Computed values

compound, symmetry, system, functional, remark, result
Ta₂BAs, #194, -, r2SCAN, -, Ta 5d projected DOS at the Fermi level (states/eV per Ta atom) 0.34; B 2p projected DOS at the Fermi level (states/eV per B atom) 0.046; As 4s projected DOS at the Fermi level (states/eV per As atom) 0.013; As 4p projected DOS at the Fermi level (states/eV per As atom) 0.051
Cr5MnCo6, Cmmm, -, r2SCAN, -, d_NN(Cr–Co) 2.44 angstrom; d_NN(Mn–Co) 2.46 angstrom
MgCa₁₁Sb₉, #45, -, HSE06, -, computed bandgap energy 0.00 eV
BeSiSb₂, #25, -, r2SCAN, -, density ρ 4.725 g cm⁻³; ⟨d_NN⟩ 2.483 angstrom
AuAgF₄, #140, holes in the valence band, r²SCAN with spin–orbit coupling, "The undoped crystal's own electrons and holes change the coefficient by 10 μV/K or more up to 10¹⁹ per cm³ at 900 K, and the second set's often at heavier doping and lower temperature too. Those values hang on the gap, and on giving electrons and holes the same relaxation time. r2SCAN usually makes a gap too narrow. HSE06 gives these bands a gap of 2.66 eV; The holes are so heavy that they may hop rather than move in bands, which the calculation assumes", thermoelectric power (TEP) at 900 K with doping of 1e+18 per cubic centimetre 33 μV K⁻¹; thermoelectric power (TEP) at 900 K with doping of 1e+19 per cubic centimetre 635 μV K⁻¹; thermoelectric power (TEP) at 900 K with doping of 1e+20 per cubic centimetre 463 μV K⁻¹; thermoelectric power (TEP) at 900 K with doping of 1e+21 per cubic centimetre 265 μV K⁻¹
ordered Mg₀.₅Zn₀.₅Te, #31, -, r²SCAN+rVV10 shifted to the HSE06 gap, -, refractive index n_a at 589 nm 2.68; n_b(589 nm) 2.66; refractive index at 589 nm for light polarized along c 2.70
Al₃MgSi₅, #215, -, r2SCAN, -, G-modulus 28 GPa; elastic modulus (E) 75 GPa
SrAs₂O₆, #162, 600 K, r2SCAN, -, median mean free path of heat carriers 12 nm; median velocity of the phonons responsible for heat conduction 3.5 km/s; median τ_ph (heat carriers) 4.2 ps
Ag2CdSiTe3Se, Cm, -, r²SCAN+rVV10 and r²SCAN, signs depend on the cell's orientation, piezoelectric coefficient d31 -2.8 pC/N; piezoelectric coefficient d32 3.1 pC/N; piezoelectric coefficient d33 -0.9 pC/N; piezoelectric coefficient d35 0.6 pC/N
ScLa₂Te₂S₂, #139, -, r²SCAN+rVV10, -, d_NN(Sc–S) 2.41 angstrom; d_NN(Sc–Te) 2.94 angstrom; d_NN(La–S) 3.13 angstrom
Ti2NiZn, P4mm, -, r2SCAN, -, mean atoms-in-molecules (AIM) charge on Ti 0.71 e; mean atoms-in-molecules (AIM) charge on Ni -0.94 e; mean atoms-in-molecules (AIM) charge on Zn -0.47 e
RbTl2Ni2F7, I4/mmm, -, r²SCAN+U, -, energy above the hull (EAH) 0.0 meV atom⁻¹; density ρ 6.75 g cm⁻³; formation enthalpy with spin-orbit coupling -2.301 eV/atom